DFT results

Q: What does r²SCAN give for Ga(SO4)F (space group No. 15)?
A: The √⟨u_a²⟩ of O at 298 K is 0.103 Å, the root-mean-square displacement of oxygen atoms along b at 298 K is 0.089 Å, the r.m.s. amplitude of thermal vibration of O along the c-axis at T = 298 K is 0.102 Å, the √⟨u_a²⟩ of F at 298 K is 0.110 Å, the root-mean-square displacement of fluorine atoms along b at 298 K is 0.099 Å and the r.m.s. amplitude of thermal vibration of F along the c-axis at T = 298 K is 0.110 Å.

Q: What does r²SCAN give for Zr9Mo4O3 (space group P63/mmc)?
A: The r.m.s. amplitude of thermal vibration of Zr along the c-axis at T = 298 K is 0.066 Å, the u_rms of Zr perpendicular to c at 298 K is 0.067 Å, the r.m.s. amplitude of thermal vibration of Mo along the c-axis at T = 298 K is 0.064 Å, the u_rms of Mo perpendicular to c at 298 K is 0.062 Å, the r.m.s. amplitude of thermal vibration of O along the c-axis at T = 298 K is 0.069 Å and the u_rms of O perpendicular to c at 298 K is 0.073 Å.